Computed values

- ZnGa₂SnN₄ (No. 121): PET-MAD-S 1.6+D3(BJ) (machine-learned potential) cell volume V 196.0 Å³, number of atoms in the cell 16, volume per atom 12.25 Å³
- ZrSPo (Pnma): vdW-DF2 cell volume 382.7 Å³, number of formula units Z 4
- CrRh₂ (No. 194): SCAN+rVV10 unit cell volume (Z = 2) 76.59 Å³
- isoferroplatinum (FePt₃): r2SCANh conventional cell volume 58.72 Å³, number of formula units Z 1
- LaPd2Ge2 (I4/mmm): DFT-PBEsol unit cell volume (Z = 2) 189.7 Å³
- InGa3AsSb3 (Cm): DFT-r2SCAN conventional cell volume 374.6 Å³, number of formula units Z 2
- Ra₂Rh₃O₈ (No. 2): DFT-r2SCAN unit cell volume 199.2 Å³, number of atoms in the cell 13
- NaAlBr₄ (No. 63): r2SCAN+rVV10 unit cell volume (24 atoms) 774.0 Å³, volume per atom 32.25 Å³
- Ba₂AgPtO₆ (No. 87): DFT-r2SCAN volume of the conventional unit cell 290.0 Å³, number of formula units Z 2
- Ge₅Se₃Te₂ (No. 166): DFT-PBEsol unit cell volume (hexagonal axes, 30 atoms) 694.5 Å³, volume per atom 23.15 Å³
- CdHe2HfF6 (Fm-3m): DFT (LDA) cell volume V 569.2 Å³, number of formula units Z 4
- Y₂CoMnO₆ (No. 187): MACE-MPA-0 (machine-learned potential) unit cell volume (Z = 1) 129.0 Å³